Simulation summary

Formula & Symmetry & Functional & Result \\
\hline
Fe1 Mo1 Na1 O5 & No. 15 & r2SCAN & conventional cell volume (32 atoms) 420.2 Å³; volume per atom 13.13 Å³ \\
La4 O27 Ta4 W5 & No. 165 & r2SCAN & conventional cell volume 1082 Å³; number of formula units Z 2; volume per atom 13.53 Å³ \\
Bi1 F7 Mg1 & No. 15 & r2SCAN & unit cell volume 439.6 Å³; number of atoms in the cell 36; volume per atom 12.21 Å³ \\
As1 In1 S1 Zn1 & No. 160 & PBEsol & volume of the unit cell (hexagonal axes, Z = 3) 287.4 Å³; volume per atom 23.95 Å³ \\
Ba2 Hg1 & No. 139 & PBEsol & unit-cell volume 254.8 Å³; number of atoms in the cell 6 \\
TaNb3 & Cmcm & optB88-vdW & cell volume 288.4 Å³; number of atoms in the cell 16 \\
O6 Sr1 V2 & No. 12 & r²SCAN+rVV10 & unit-cell volume (18 atoms) 262.3 Å³ \\
C8 Si7 Ta1 & No. 156 & PET-OMat-S (machine-learned potential) & unit-cell volume 175.2 Å³; number of atoms in the cell 16 \\
K1 Rb1 Se1 & No. 216 & r2SCAN & unit cell volume 489.8 Å³; number of atoms in the cell 12 \\
ZnSiN2 & I-42d & BEEF-vdW & conventional cell volume 169.1 Å³; number of atoms in the cell 16 \\
As1 Ga3 P2 & No. 119 & GFN1-xTB (tight binding) & cell volume V (12 atoms) 275.5 Å³; volume per atom 22.96 Å³ \\
Au1 Hf3 O1 & No. 221 & PBE & unit cell volume (5 atoms) 85.45 Å³ \\